Crystal & Symmetry & Functional & Result \\
\hline
BaPd5 & P6/mmm, hexagonal & PBEsol & unit cell volume 112.2 Å³; number of formula units Z 1; volume per atom 18.70 Å³ \\
WTiO4 & Imm2, orthorhombic & PBE & volume of the unit cell 219.7 Å³; number of atoms in the cell 12; volume per atom 18.31 Å³ \\